First-principles data

PET-MAD-S 1.6 (machine-learned potential) predicts that monoclinic aluminum orthoniobate has a volume of the unit cell of 282.3 Å³ and a number of atoms in the cell of 24.

PET-OMAD-S (machine-learned potential) gives As2BaMg2 (Fddd) a cell volume V of 1082 Å³ and a number of formula units Z of 8.

PET-OMat-S (machine-learned potential) gives CdPbSeTe (Pmm2) a unit-cell volume of 153.8 Å³ and a number of atoms in the cell of 4.

r²SCAN gives NiSc5Si2 (Amm2) a unit cell volume (Z = 4) of 620.2 Å³.

GGA-PBEsol gives Cs2NaInBr4 (P2/m) a volume of the conventional unit cell (Z = 1) of 302.8 Å³.

r²SCAN predicts that TaW (Cmmm) has a volume of the unit cell of 67.14 Å³ and a number of formula units Z of 2.

LDA predicts that ZnScAlSSe3 (P1) has a cell volume V of 167.3 Å³ and a number of atoms in the cell of 7.

MACE-MPA-0 (machine-learned potential) gives ErPt2Si2 (I4/mmm) a unit cell volume (Z = 2) of 170.6 Å³.

r²SCAN gives Ca5GeLaN2Sb (Pmmm) a unit cell volume of 230.0 Å³ and a number of formula units Z of 1.

GGA-PBEsol predicts that LaNaOSe (P4/nmm) has a conventional cell volume of 165.4 Å³ and a number of atoms in the cell of 8.

r²SCAN predicts that HPdRb (Cmcm) has a volume of the conventional unit cell of 291.4 Å³ and a number of formula units Z of 4.

r2SCAN+D3(BJ) predicts that elemental selenium (Se) (Pm-3m) has a unit cell volume of 21.88 Å³ and a number of atoms in the cell of 1.

r²SCAN gives K2BiAsSnS6 (P3) a volume of the conventional unit cell (Z = 1) of 298.3 Å³.

HSE predicts that BaGa2Se2Te2 (Cccm) has a unit cell volume (Z = 4) of 925.9 Å³.

EAM (force field) gives gamma titanium monoaluminide a volume of the unit cell of 34.78 Å³, a number of formula units Z of 1 and a volume per atom of 17.39 Å³.

r2SCAN+D3(BJ) predicts that Hf6Se5Te7 (Pm) has a unit cell volume of 519.4 Å³ and a number of formula units Z of 1.

r²SCAN predicts that Pd9HfPb2 (P-3m1) has a volume of the unit cell of 198.7 Å³ and a number of atoms in the cell of 12.

PET-MAD-S 1.6+D3(BJ) (machine-learned potential) gives Be8S7Se (F-43m) a volume of the conventional unit cell of 929.2 Å³ and a number of formula units Z of 4.

optB86b-vdW predicts that YZn2Zr (P4/mmm) has a unit cell volume of 80.10 Å³, a number of formula units Z of 1 and a volume per atom of 20.02 Å³.

r²SCAN predicts that CaHf15O31 (P1) has a volume of the conventional unit cell of 562.1 Å³ and a number of atoms in the cell of 47.

PET-OMat-S (machine-learned potential) predicts that FeO2Zn (P4/mmm) has a volume of the unit cell of 41.81 Å³ and a number of atoms in the cell of 4.

HISS gives As5BGa2In2 (I-4m2) a unit-cell volume of 449.5 Å³, a number of atoms in the cell of 20 and a volume per atom of 22.48 Å³.

r2SCAN+rVV10 gives caesium dihydrogen phosphate (CsH2PO4) (P21/m) a unit cell volume (16 atoms) of 223.2 Å³ and a volume per atom of 13.95 Å³.

GGA-PBEsol gives O6PbSrTi2 (Fm-3m) a cell volume (40 atoms) of 477.0 Å³ and a volume per atom of 11.92 Å³.

r²SCAN gives BaCdCu2P2 (P-3m1) a volume of the unit cell of 116.5 Å³, a number of formula units Z of 1 and a volume per atom of 19.41 Å³.

GGA-PBEsol gives BiCu4In3 (Pmm2) a unit-cell volume of 150.3 Å³ and a number of atoms in the cell of 8.

r2SCAN+U predicts that F4MnNa4O (R3m) has a unit cell volume (hexagonal axes, Z = 6) of 748.2 Å³.

GGA-PBEsol gives Hf2ZrSnO8 (Pmm2) a conventional cell volume of 133.0 Å³ and a number of formula units Z of 1.

HISS gives B4InNP4 (R3m) a unit cell volume (hexagonal axes) of 374.3 Å³ and a number of formula units Z of 3.

GGA-PBEsol gives Mo3Cu2Al (P4/mmm) a unit cell volume (6 atoms) of 83.16 Å³.

r²SCAN gives ScTiAs (P4/nmm) a conventional cell volume of 107.1 Å³ and a number of atoms in the cell of 6.

GGA-PBEsol gives HgPb2S4Zn (Cm) a volume of the conventional unit cell (32 atoms) of 804.2 Å³.